First-principles data

Crystal, Symmetry, Theory, Remark, Result
tetragonal CdHg4Se5, "I-4m2, #119", DFT (PBE), -, unit-cell volume 611.4 Å³; number of formula units Z 2; volume per atom 30.57 Å³
monoclinic CsRb3TeSSe4, "Cm, #8", MS0, -, unit-cell volume 742.2 Å³; number of formula units Z 2
rhombohedral Sc4Tl3InSe8, "R-3m, #166", HSE06 hybrid DFT, -, "unit-cell volume (hexagonal axes, 48 atoms) 1252 Å³; volume per atom 26.09 Å³"
cubic Hf4Ir3RhAs4, "P-43m, #215", DFT (PBEsol), -, unit-cell volume (Z = 1) 221.6 Å³
tetragonal Cs5HAt4, "I4, #79", r2SCAN+rVV10, -, unit-cell volume 1092 Å³; number of formula units Z 2
rhombohedral Zn2SnSiO6, "R3, #146", HSE06 hybrid DFT, -, "unit-cell volume (hexagonal axes, 30 atoms) 304.8 Å³"
monoclinic Ga3SnCN3, "Pm, #6", mBEEF, -, unit-cell volume (Z = 1) 100.9 Å³
orthorhombic mercury selenide, "Cmc2_1, #36", r2SCAN meta-GGA, -, unit-cell volume 236.7 Å³; number of formula units Z 4; volume per atom 29.59 Å³
tetragonal Rb2SI4, "I4/mmm, #139", r2SCAN meta-GGA, -, unit-cell volume 652.9 Å³; number of formula units Z 2; volume per atom 46.63 Å³
monoclinic Hf3Pt2, "C2/m, #12", HSEsol, doubtful: this method may have relaxed the cell to another structure than the given one, unit-cell volume (Z = 2) 206.7 Å³; volume per atom 20.67 Å³
CoSb2-type iridium pernitride, -, B3LYP+SOC, -, unit-cell volume 112.5 Å³; number of formula units Z 4
monoclinic Si2GeO6, "C2, #5", MACE-MPA-0 (machine-learned potential), -, unit-cell volume 244.8 Å³; number of atoms in the cell 18
orthorhombic Ti2Ta, "Cmcm, #63", MACE-MPA-0 (machine-learned potential), -, unit-cell volume 210.2 Å³; number of formula units Z 4; volume per atom 17.52 Å³
orthorhombic CaPb2Te3, "Immm, #71", DFT (PBEsol), -, unit-cell volume 394.5 Å³; number of atoms in the cell 12
TiO2, P42/nmc, DFT (PBE), -, unit-cell volume (6 atoms) 61.21 Å³
tetragonal NiTl6, "P4/mmm, #123", DFT (PBEsol), -, unit-cell volume 178.7 Å³; number of atoms in the cell 7
orthorhombic Y2Pd3Sn5, "Cmc2_1, #36", r2SCAN meta-GGA, -, unit-cell volume (Z = 4) 878.0 Å³
hexagonal Hf4AsTe3, "P-6m2, #187", r2SCAN meta-GGA, -, unit-cell volume (Z = 1) 180.4 Å³; volume per atom 22.55 Å³
tetragonal ordered Sr0.75Ca0.25S, "P4/mmm, #123", r2SCAN meta-GGA, -, unit-cell volume 212.3 Å³; number of atoms in the cell 8; volume per atom 26.54 Å³
LuTaO4, P2/c, DFT (PBE), -, unit-cell volume 153.3 Å³; number of formula units Z 2; volume per atom 12.77 Å³
tetragonal SrCaHgSn, "I-4m2, #119", r2SCAN+D3(BJ)-ATM+SOC, -, unit-cell volume 236.1 Å³; number of formula units Z 2; volume per atom 29.51 Å³
rhombohedral Ta2Re4Fe6Os, "R-3m, #166", r2SCAN meta-GGA, -, unit-cell volume (hexagonal axes) 524.5 Å³; number of atoms in the cell 39
DyNi2B2C, I4/mmm, r2SCAN meta-GGA, -, unit-cell volume 128.3 Å³; number of formula units Z 2; volume per atom 10.69 Å³
cubic lanthanum gallate, "Pm-3m, #221", DFT (PBE), -, unit-cell volume 59.80 Å³; number of formula units Z 1; volume per atom 11.96 Å³
cubic MnCo3, "Pm-3m, #221", PET-OMat-S (machine-learned potential), -, unit-cell volume (4 atoms) 41.34 Å³
La3BiS3, C2/m, HSE06 hybrid DFT, -, unit-cell volume (28 atoms) 952.6 Å³
tetragonal Cu2CdI4, "P-42m, #111", DFT (PBEsol), -, unit-cell volume (Z = 1) 222.6 Å³; volume per atom 31.80 Å³
NaAcPo2, R-3m, PET-MAD-S 1.6 (machine-learned potential), -, "unit-cell volume (hexagonal axes, 12 atoms) 461.6 Å³"
TiCo3Zn2, Cmmm, r2SCAN meta-GGA, -, unit-cell volume 291.8 Å³; number of formula units Z 4
tetragonal Sn4SSe2Te, "P4/mmm, #123", SG4, -, unit-cell volume 212.8 Å³; number of formula units Z 1
MnFeAl3Si, Amm2, r2SCAN meta-GGA, -, unit-cell volume (Z = 2) 145.9 Å³
hexagonal Cu2HfGe, "P6_3/mmc, #194", r2SCAN meta-GGA, -, unit-cell volume 119.0 Å³; number of atoms in the cell 8; volume per atom 14.87 Å³